Calculated properties

## tetragonal Ni₆RhPt [P4/mmm]
r²SCAN results
resistivity times mean free path along worst axis: 7.05 ×10⁻¹⁶ Ω m²
spin polarisation of current: 35 %

## hexagonal BaAg₂In [P6₃/mmc]
r²SCAN results
resistivity times mean free path along worst axis: 34.9 ×10⁻¹⁶ Ω m²